{"formula": "Ir(001) in contact with Ni2B(112)", "xc": "r2SCAN+rVV10", "work of separation [J/m²]": 4.89, "work of adhesion (at most twice the metal's surface energy) [J/m²]": 4.89, "contact angle [degrees]": 68, "spacing [Å]": 1.36}
{"formula": "Mo(110) in contact with Ti-terminated Ti2SC(0001)", "xc": "r2SCAN+rVV10", "work of separation [J/m²]": 4.62, "work of adhesion (at most twice the metal's surface energy) [J/m²]": 4.62, "contact angle [degrees]": 68, "spacing [Å]": 2.39}